At the phonons alone in r²SCAN, at 300 K level, α-Ta2C (P-3m1) shows an electronic mean free path ℓ at T = 300 K calculated with r²SCAN of 17.6 nm.